Calculations on TiCuAl$_6$ (P4/mmm) with PET-OMAD-S (machine-learned potential) yield a conventional cell volume (8 atoms) of 120.6 Å³.

Calculations on LiCo$_3$O$_6$ (C2/m) with r²SCAN yield a cell volume V of 194.8 Å³ and a number of atoms in the cell of 20.